First-principles data

DFT (r2SCAN) run on Dy3InN (space group Pm-3m) finished: Raman scattering efficiency S of the strongest mode = 0 ×10⁻⁹ per cm per sr, Raman efficiency (total) = 0 ×10⁻⁹ per cm per sr
DFT (r2SCAN) run on cubic perovskite barium lithium fluoride finished: Raman scattering efficiency S of the strongest mode = 0 ×10⁻⁹ per cm per sr, Raman efficiency (total) = 0 ×10⁻⁹ per cm per sr, isotropic average of the electronic dielectric tensor = 2.50